[r²SCAN] Mn2Pd4Cu3 (C2/m): E_hull = 29 meV atom⁻¹, cohesive energy per atom = 4.13 eV atom⁻¹, total density of states (TDOS) at EF = 0.27 per eV per atom, band value of the electronic specific heat coefficient = 5.76 mJ/(mol K²), mass density = 9.74 g/cm^3
[r²SCAN] TiFeSi (P-62m): E_hull = 0.0 meV atom⁻¹, cohesive energy per atom = 5.32 eV atom⁻¹, total density of states (TDOS) at EF = 0.45 per eV per atom, band value of the electronic specific heat coefficient = 3.18 mJ/(mol K²), mass density = 5.53 g/cm^3; vs experiment: TiFeSi (ordered Fe2P-type superstructure, orthorhombic, Ima2): density 5.57 g/cm³ (directly measured density)
[r²SCAN] Hf4CuAlN2 (P-6m2): E_hull = 124 meV atom⁻¹, cohesive energy per atom = 6.36 eV atom⁻¹, total density of states (TDOS) at EF = 0.39 per eV per atom, band value of the electronic specific heat coefficient = 7.36 mJ/(mol K²), mass density = 11.32 g/cm^3, DFT+SOC formation energy = -1.048 eV atom⁻¹
[r²SCAN] FeRh8 (I4/mmm): E_hull = 35 meV atom⁻¹, cohesive energy per atom = 5.38 eV atom⁻¹, total density of states (TDOS) at EF = 1.24 per eV per atom, band value of the electronic specific heat coefficient = 26.28 mJ/(mol K²), mass density = 11.92 g/cm^3
[r²SCAN] Sc2AgGe2 (P4/mbm): E_hull = 41 meV atom⁻¹, cohesive energy per atom = 4.41 eV atom⁻¹, total density of states (TDOS) at EF = 0.51 per eV per atom, band value of the electronic specific heat coefficient = 6.00 mJ/(mol K²), mass density = 6.09 g/cm^3
[r²SCAN] Ti3AlC2 (P6_3/mmc): E_hull = 0.0 meV atom⁻¹, cohesive energy per atom = 6.36 eV atom⁻¹, total density of states (TDOS) at EF = 0.28 per eV per atom, band value of the electronic specific heat coefficient = 3.96 mJ/(mol K²), mass density = 4.25 g/cm^3; vs experiment: Sommerfeld coefficient 4.5 mJ/(mol K²) (MAX phase, low-temperature heat capacity), density 4.2 g/cm³ (312 MAX phase)
[r²SCAN] Ba2RhPtIn4 (Amm2): E_hull = 0.0 meV atom⁻¹, cohesive energy per atom = 3.79 eV atom⁻¹, total density of states (TDOS) at EF = 0.45 per eV per atom, band value of the electronic specific heat coefficient = 8.56 mJ/(mol K²), mass density = 8.06 g/cm^3, DFT+SOC formation energy = -0.680 eV atom⁻¹
[r²SCAN] SrAg10Zn2 (Fmmm): E_hull = 11 meV atom⁻¹, cohesive energy per atom = 2.67 eV atom⁻¹, total density of states (TDOS) at EF = 0.28 per eV per atom, band value of the electronic specific heat coefficient = 8.7 mJ/(mol K²), mass density = 8.90 g/cm^3